Na2Cu3Ge4O12 in P-1, at 600 K by r2SCAN meta-GGA → lattice thermal conductivity 1.8 W/(m K), isotopically pure lattice thermal conductivity 1.8 W/(m K), lattice thermal conductivity in 100 nm grains 1.6 W/(m K), lattice thermal diffusivity 0.58 mm²/s, isochoric heat capacity 3.10 MJ/(m³ K), heat capacity weighted anharmonic linewidth percent of frequency 6.7
monoclinic Ba2LaRuO6 in C2/m, calculated at 300 K by r2SCAN meta-GGA → lattice thermal conductivity 1.7 W/(m K), isotopically pure lattice thermal conductivity 1.7 W/(m K), lattice thermal conductivity in 100 nm grains 1.5 W/(m K), lattice thermal diffusivity 0.75 mm²/s, isochoric heat capacity 2.22 MJ/(m³ K), heat capacity weighted anharmonic linewidth percent of frequency 4.1
trigonal barium cobalt niobate (Ba3CoNb2O9) in P-3m1, calculated at 600 K by r2SCAN+U → lattice thermal conductivity 2.6 W/(m K), isotopically pure lattice thermal conductivity 2.6 W/(m K), lattice thermal conductivity in 100 nm grains 2.3 W/(m K), lattice thermal diffusivity 0.92 mm²/s, isochoric heat capacity 2.85 MJ/(m³ K), heat capacity weighted anharmonic linewidth percent of frequency 5.0
K2PdF6 in P-3m1, at 300 K by r2SCAN meta-GGA → lattice thermal conductivity (a) 1.1 W/(m K), lattice thermal conductivity (b) 1.1 W/(m K), lattice thermal conductivity (c) 1.0 W/(m K)